At the a fit to the RPA's screening (on r2SCAN's bands) level, RbBiO2 in C2/c shows a screening wavenumber of 1.27 Å⁻¹.